1. rock salt HoBi, negative charge carriers (e⁻): HSE06 highest power factor over relaxation time (300 K) 1.0 ×10¹⁰ W/(m K² s), highest power factor over relaxation time (600 K) 4.1 ×10¹⁰ W/(m K² s), highest power factor over relaxation time (900 K) 8.9 ×10¹⁰ W/(m K² s)
2. Ba2Mg2As2O (C2/m, No. 12): r2SCAN highest polar longitudinal frequency 603 cm-1
3. NbWCu2Rh2 (Imm2): TM (remark: doubtful: it includes the strain energy of another functional's geometry) formation energy 0.05 eV/atom
4. Mg2CuAl3 (P6_3/mmc, No. 194): r2SCAN mean Bader charge (Mg) 1.56 e, mean Bader charge (Cu) -2.26 e, mean Bader charge (Al) -0.29 e
5. Zn6S3Se2Te (P3m1), +1.5% biaxial strain in the (0001) plane, other dimensions held: SevenNet-l3i5+D3(BJ) (machine-learned potential) lowest optical phonon at the zone centre (negative if imaginary) 24.03 cm⁻¹
6. WSTe/WSSe bilayer: HSE06 with r2SCAN's spin-orbit shift computed lower sheet's gap 1.904 eV, computed upper sheet's gap 1.649 eV
7. ScRhIrZn (Pmmm, No. 47): r2SCAN field gradient Vzz (Zn) -1.65 ×10²¹ V/m², field gradient's asymmetry (Zn) 0.18, quadrupole coupling size (Zn) 4.87 MHz, highest NQR line (Zn) 1.45 MHz
8. hexagonal Re(0001)/anti-Ruddlesden–Popper Ca4Bi2O(001): r2SCAN+rVV10 shortest distance across 2.93 Å, interface dipole 2.13 eV
9. Pd5InGe (P4/mmm): r2SCAN electrons per atom (filled shells, Pd 4d) 9.3, band centre from the Fermi level (filled shells, Pd 4d) -2.69 eV, electrons per atom (filled shells, In 5s) 1.1, band centre from the Fermi level (filled shells, In 5s) -6.00 eV, electrons per atom (filled shells, In 5p) 1.9, band centre from the Fermi level (filled shells, In 5p) -3.49 eV
10. CrIr2Pd (R-3m, No. 166): r2SCAN (remark: metallic, and in good metals electrons carry most of the heat) bulk over shear modulus 1.93, longitudinal sound speed 5.17 km/s, transverse sound speed 2.86 km/s, mean sound speed 3.19 km/s, Debye temperature 393 K, minimum lattice thermal conductivity 1.0 W/(m K)
11. Hg3Zn3SeTe5 (Pm), Au substituting for Hg (site 3 of 3), 1 in 6: HSE06 (remark: doubtful) net spin moment of the cell 0.000 μB, largest spin moment on one atom 0.000 μB
12. AgC4N3 (Ima2, No. 46): r2SCAN+rVV10 and r2SCAN (remark: signs depend on the cell's orientation) piezoelectric stress coefficient (e15) 0.42 C/m², piezoelectric stress coefficient (e24) -0.02 C/m², piezoelectric stress coefficient (e31) 0.53 C/m², piezoelectric stress coefficient (e32) 0.02 C/m², piezoelectric stress coefficient (e33) 0.32 C/m²
13. LaInWO6 (P-31c, No. 163), holes: HSE06 + SOC (remark: The holes are so heavy that they may hop rather than move in bands, which the calculation assumes) Seebeck coefficient at 900 K (doping 1e+18 per cm³) 887 μV/K, Seebeck coefficient at 900 K (doping 1e+19 per cm³) 689 μV/K, Seebeck coefficient at 900 K (doping 1e+20 per cm³) 491 μV/K, Seebeck coefficient at 900 K (doping 1e+21 per cm³) 294 μV/K
14. C3H10N2O5 (Pna2_1, No. 33): r2SCAN+rVV10 shifted to the HSE06 gap refractive index at 589 nm (along a) 1.58, refractive index at 589 nm (along b) 1.52, refractive index at 589 nm (along c) 1.67
15. beta-HgS (F-43m): r2SCAN+rVV10 states at the Fermi level per eV per atom of its element (Hg 5d) 0.001, states at the Fermi level per eV per atom of its element (S 3p) 0.006
16. ordered Sn0.5Ge0.5S0.5Te0.5 (R3m, No. 160): PBEsol formation energy -0.26 eV/atom
17. VCrRh6 (P4/mmm): r2SCAN states at the Fermi level 0.99 per eV per atom
18. Bi2B8O15 (P-1, No. 2): HSE06 electronic permittivity 2.85, refractive index 1.69, birefringence 0.151, reflectance below the gap 0.065, electronic polarisability 27.3 Å³ per formula unit
19. BiMg2O2(PO4) (Cmcm, No. 63), neutral P vacancy defect (Vac_P), in the phosphorus-rich limit: r2SCAN formation energy 13.57 eV
20. Cs2HgSnTe4 (I-42m, No. 121): r2SCAN+rVV10 bulk modulus 19 GPa
21. LuMoO4Cl (P-1, No. 2), holes: HSE06 + SOC Seebeck coefficient at 300 K (doping 1e+18 per cm³) 716 μV/K, Seebeck coefficient at 300 K (doping 1e+19 per cm³) 517 μV/K, Seebeck coefficient at 300 K (doping 1e+20 per cm³) 319 μV/K, Seebeck coefficient at 300 K (doping 1e+21 per cm³) 114 μV/K
22. cubic spinel AgIn5S8 (F-43m, No. 216): HSE06 + SOC undoped conductivity over relaxation time (600 K) 0.0017 ×10¹⁸ per Ω m s, undoped conductivity over relaxation time (900 K) 0.056 ×10¹⁸ per Ω m s
23. KEu2Cl6 (P-31m, No. 162): HSE06 computed gap of one spin 7.09 eV
24. NbTiSi4 (C2/m, No. 12): HISS density of states within about 0.2 eV of the Fermi level 0.293 states/eV per atom, shear modulus (Hill average) 126.3 GPa, Young's modulus (Hill average) 306.9 GPa, Poisson's ratio (Hill average) 0.215, longitudinal speed of sound in a polycrystal 8.338 km/s, transverse speed of sound in a polycrystal 5.023 km/s
25. BaS2 (C2/c, No. 15): r2SCAN + SOC undoped Seebeck coefficient (900 K) -862 μV/K
26. Sr4AsNTe (Cmcm, No. 63), negative charge carriers (e⁻): r2SCAN + SOC (remark: The undoped crystal's own electrons and holes change the coefficient by 10 μV/K or more up to 10¹⁸ per cm³ at 900 K, and the second set's often at heavier doping and lower temperature too. Those values hang on the gap, and on giving electrons and holes the same relaxation time. r2SCAN usually makes a gap too narrow. HSE06 gives these bands a gap of 1.13 eV) Seebeck coefficient at 900 K (doping 1e+18 per cm³) -274 μV/K, Seebeck coefficient at 900 K (doping 1e+19 per cm³) -315 μV/K, Seebeck coefficient at 900 K (doping 1e+20 per cm³) -146 μV/K
27. NiPdO3 (R-3, No. 148), 300 K: r2SCAN+U frequency below which heat is carried in 100 nm grains (50%) 112 cm-1, frequency below which heat is carried in 100 nm grains (90%) 215 cm-1
28. TlTaO3 (P2_1/c, No. 14): r2SCAN net magnetic moment 0.00 μB/atom
29. Ag5S (Cmmm): r2SCAN elastic constant (C44) 24.0 GPa, elastic constant (C55) 36.4 GPa, elastic constant (C66) 21.7 GPa
30. ordered Cs1.5Li0.5CeSe3 (C2/m, No. 12): r2SCAN + SOC valence spin splitting 0.00 meV, valence spin splitting coefficient α 0.00 eV Å, conduction spin splitting 0.00 meV, conduction spin splitting coefficient α 0.00 eV Å
31. CuScHfS4 (Imma, No. 74), Sc-on-Hf antisite (Sc_Hf), Δμ at the growth limit of lowest defect ΔH_f: r2SCAN with HSE06 band edges formation energy with Fermi level in mid gap 0.12 eV
32. C4H14MgN2O10P2 (P2_1, No. 4): r2SCAN+rVV10 shifted to the HSE06 gap onset of direct absorption at 1 per μm 5.78 eV, computed onset above band gap 0.07 eV, onset of direct absorption at 10 per μm 6.54 eV, direct absorption at 589 nm 0.00 per μm, efficiency of an ideal solar cell 0.5 μm thick by direct absorption 0.0 %